Simulation summary

## cubic MoV₂ (Fd3̄m)
DFT (PBEsol) results
unit cell volume: 333.1 Å³
number of atoms in the cell: 24
volume per atom: 13.88 Å³

## rhombohedral Pb₂O₃ (R3̄)
r2SCAN meta-GGA results
unit cell volume (hexagonal axes, Z = 6): 534.9 Å³

## C4H14F2CoN2O6 (P21/c)
DFT (PBEsol) results
unit-cell volume (58 atoms): 473.2 Å³

## orthorhombic Y₃Pt₆Al₅ (Immm)
r2SCAN meta-GGA results
unit cell volume: 503.4 Å³
number of formula units Z: 2

## monoclinic BiMg₂O₄ (C2/m)
r2SCAN meta-GGA results
unit cell volume: 360.4 Å³
number of atoms in the cell: 28
volume per atom: 12.87 Å³

## trigonal Mg₂CdZn₃O₆ (P3m1)
MACE-MPA-0 (machine-learned potential) results
cell volume V: 126.4 Å³
number of atoms in the cell: 12

## RuCuAl4 (I422)
PET-OMat-S (machine-learned potential) results
unit cell volume (Z = 2): 188.2 Å³

## CoTa2O6 (P321)
r2SCAN+U results
unit cell volume: 300.0 Å³
number of atoms in the cell: 27

## tetragonal Ba₂Zn₇Al (P4̄m2)
r2SCAN meta-GGA results
conventional cell volume: 221.2 Å³
number of formula units Z: 1
volume per atom: 22.12 Å³

## monoclinic TiMo₂SnSe₈ (C2/m)
DFT (PBEsol) results
unit cell volume (Z = 2): 534.5 Å³

## monoclinic ordered Hf₀.₇₅Ti₀.₂₅Se₂ (C2/m)
PBE+D3(BJ) results
cell volume (24 atoms): 560.3 Å³
volume per atom: 23.34 Å³

## trigonal SrAl₂Si₂O₈ (P3̄)
DFT-LDA results
conventional cell volume (Z = 1): 173.4 Å³